Simulation summary

Calculations on Sr3WN4 (P-421c) with r²SCAN with independent particles and HSE06's gap yield an independent-particle electronic dielectric constant of 5.36, a V_d of 15.3, a variation of the optical absorption onset with polarisation of 0.10 eV and an α(589 nm) of 0.00 per μm.
Calculations on Ru6Rh7Co (P3m1) (+2% biaxial strain in the (0001) plane) with GGA-PBEsol yield a calculated energy gap of 0.00 eV.